Simulation summary

Calculations on ZrWC2 (R-3m) with r²SCAN yield a total magnetic moment of 0.00 μB/formula unit.

Calculations on Sc4O (P2/m) with r²SCAN yield a total magnetic moment of 0.00 μB/formula unit.

Calculations on AgBiS2 (R-3m) with r2SCAN+rVV10 yield a total magnetic moment of 0.00 μB/formula unit.

Calculations on Lu11Sn10 (I4/mmm) with r²SCAN yield a total magnetic moment of 0.00 μB/formula unit.

With r²SCAN, we obtain for LiReO4 (I-43m) a total magnetic moment of 0.00 μB/formula unit.

Calculations on BiVWO7 (P21) with r2SCAN+rVV10 yield a total magnetic moment of 0.00 μB/formula unit.

With r²SCAN, we obtain for L12 TaRh3 a total magnetic moment of 0.00 μB/formula unit.

With r2SCAN+rVV10, we obtain for TlAuI2 (R-3m) a total magnetic moment of 0.00 μB/formula unit.

Calculations on CsNaCoO2 (Cccm) with PBE+U yield a total magnetic moment of 0.00 μB/formula unit.

With PBE0, we obtain for SrCu2O2 (I4_1/amd) a total magnetic moment of 0.00 μB/formula unit.

With r2SCAN+rVV10, we obtain for laitakarite (Bi4Se3) (R-3m) a total magnetic moment of 0.00 μB/formula unit.

Calculations on 15R-ZnS (R3m) with HSE06+D3 yield a total magnetic moment of 0.00 μB/formula unit.

Calculations on Ca5C4S (Cm) with r²SCAN yield a total magnetic moment of 0.42 μB/formula unit.

Calculations on Cu8Co (I4/mmm) with r²SCAN (remark: other calculations of this phase find no net moment) yield a total magnetic moment of 1.71 μB/formula unit.

Calculations on Ni2C (R-3m) with r²SCAN (remark: the magnetic order is undecided) yield a total magnetic moment of 1.3 μB/formula unit.

Calculations on Zr2Nb3Al (P63/mmc) with PBEsol yield a total magnetic moment of 0.00 μB/formula unit.

Calculations on TiVH2 (P2/m) with r²SCAN yield a total magnetic moment of 0.00 μB/formula unit.

With r²SCAN, we obtain for huntite-type YSc3(BO3)4 a total magnetic moment of 0.00 μB/formula unit.

With r2SCAN+rVV10, we obtain for K2PbPuBr8 (P2/m) a total magnetic moment of 0.00 μB/formula unit.

Calculations on Nb3Ir (Pm-3n) with r²SCAN yield a total magnetic moment of 0.00 μB/formula unit.

With r²SCAN, we obtain for V5MnRu6 (Cmmm) a total magnetic moment of 6.81 μB/formula unit.

Calculations on CrRu6Ga5 (Immm) with r²SCAN yield a total magnetic moment of 0.95 μB/formula unit.

With r²SCAN, we obtain for Cd2V2O7 (C2/m) a total magnetic moment of 0.00 μB/formula unit.

Calculations on Na11Mn8(PO4)P8 (P2) with r²SCAN yield a total magnetic moment of 0.00 μB/formula unit.